Q: What does r2SCAN+rVV10 give for Cu2GeTeS2 in No. 44?
A: The net magnetic moment is 0.00 μB/formula unit.

Task: estimate the r2SCAN+rVV10 result for SrSnGeO5 in No. 15.
Answer: total magnetic moment per formula unit 0.00 μB

Q: What does SCAN give for LiFeSb in P4/nmm (remark: another spin order may be lower)?
A: The magnetic moment is 2.73 μB per formula unit.

Q: What does r²SCAN give for LiBiF4 in I41/a?
A: The total spin moment is 0.00 μB/formula unit.

Task: estimate the r²SCAN result for Ti6Ru7Al in R-3.
Answer: magnetic moment 0.00 μB/formula unit

Q: What does LDA give for Mn2FePt9 in No. 164 (remark: another spin order may be lower)?
A: The total spin moment is 12.81 μB per formula unit.

Q: What does r²SCAN give for FeCoNi2Al4 in No. 123?
A: The net magnetic moment is 3.50 μB/formula unit.

Task: estimate the r²SCAN result for LiSiAsO5 in P-1.
Answer: total spin moment 0.00 μB/formula unit

Q: What does HISS give for Zr2CoPtCu2In2 in No. 115 (remark: another spin order may be lower)?
A: The net moment is 1.76 μB per formula unit.

Q: What does r2SCAN+rVV10 give for Y2SnSb in Cmcm?
A: The magnetic moment per formula unit is 0.00 μB.

Q: What does LDA give for Ca5Pd2Bi in I4/mcm?
A: The magnetic moment is 0.00 μB/formula unit.

Q: What does GGA-PBE give for LiHSe in No. 169?
A: The total spin moment per formula unit is 0.00 μB.

Q: What does r²SCAN give for Sc4Ni2In5 in No. 10?
A: The magnetic moment per formula unit is 0.00 μB.

Q: What does TASK give for MnTiBr6 in No. 148 (remark: another spin order may be lower)?
A: The magnetic moment is 5.00 μB/formula unit.

Q: What does r²SCAN give for BaSn4 in Cmcm?
A: The magnetic moment is 0.00 μB/formula unit.

Task: estimate the r2SCAN+U+rVV10 result for Ca2(O2)3 in No. 12.
Answer: net moment 0.00 μB per formula unit